[r2SCAN+D3(BJ)] VHf₂Se₄Te₂ [Cm, no. 8]: conventional cell volume = 459.6 Å³, number of formula units Z = 2
[PBEsol] chalcopyrite CdGeP₂: conventional cell volume (Z = 4) = 354.7 Å³